Computed values

crystal & space group & functional & result \\
\hline
Nb2Ba4TeO12 & R3m & r2SCAN meta-GGA & electron Frohlich coupling 3.82; electron polaron binding 235 meV; hole Frohlich coupling 6.99; mean longitudinal polar phonon 59 meV \\
ordered In0.75Ga0.25N & Cm & r2SCAN meta-GGA & electron Frohlich coupling 0.151; electron polaron binding 11 meV; hole Frohlich coupling 0.713; hole polaron binding 53 meV; mean longitudinal polar phonon 73 meV \\
zinc beryllium sulfide (ZnBeS2) & Cm & r2SCAN meta-GGA & electron Frohlich coupling 0.715; electron polaron binding 39 meV; electron polaron mass 0.47 m_e; hole Frohlich coupling 0.919; hole polaron binding 50 meV; hole polaron mass 0.69 m_e \\
NiGeSe3 & C2/m & r²SCAN+rVV10 and r²SCAN & electron Frohlich coupling 0.147; electron polaron binding 4.0 meV; electron polaron mass 0.53 m_e; hole Frohlich coupling 0.203; hole polaron binding 5.8 meV; hole polaron mass 1.2 m_e \\
CdCu2GeSeS3 & Cm & r2SCAN meta-GGA & electron Frohlich coupling 0.210; electron polaron binding 6.1 meV; electron polaron mass 0.12 m_e; hole Frohlich coupling 0.544; hole polaron binding 16 meV; mean longitudinal polar phonon 29 meV \\
KNaGeO3 & Pna21 & r2SCAN meta-GGA & electron Frohlich coupling 3.09; electron polaron binding 142 meV; electron polaron mass 0.84 m_e; hole Frohlich coupling 13.9; mean longitudinal polar phonon 44 meV \\
rubidium platinum sulfide (Rb2PtS2) & Immm & r²SCAN+rVV10 and r²SCAN & electron Frohlich coupling 2.28; electron polaron binding 43 meV; electron polaron mass 1.3 m_e; hole Frohlich coupling 2.77; hole polaron binding 54 meV; hole polaron mass 2.5 m_e \\
Cs2TeOF4 & Cmcm & r2SCAN meta-GGA & electron Frohlich coupling 10.3; mean longitudinal polar phonon 28 meV \\
SrS4O13 & C2/c & r2SCAN meta-GGA & electron Frohlich coupling 4.42; electron polaron binding 214 meV; electron polaron mass 2.3 m_e; hole Frohlich coupling 20.3; mean longitudinal polar phonon 46 meV \\
strontium calcium zinc fluoride (SrCaZnF6) & P-31c & r2SCAN meta-GGA & electron Frohlich coupling 5.17; electron polaron binding 220 meV; electron polaron mass 2.4 m_e; mean longitudinal polar phonon 39 meV \\
Sm2SCl4 & C2/c & r2SCAN meta-GGA & electron Frohlich coupling 4.24; electron polaron binding 134 meV; mean longitudinal polar phonon 30 meV \\
Cd2Na4Si3O10 & C2/c & r2SCAN meta-GGA & electron Frohlich coupling 2.28; electron polaron binding 137 meV; electron polaron mass 0.70 m_e; hole Frohlich coupling 6.73; mean longitudinal polar phonon 58 meV \\